First-principles data

With DFT (r2SCAN), we obtain for Co$_2$Pd$_3$ (space group R$\bar{3}$m, rhombohedral) an average volume per atom of 13.6 Å^3/atom.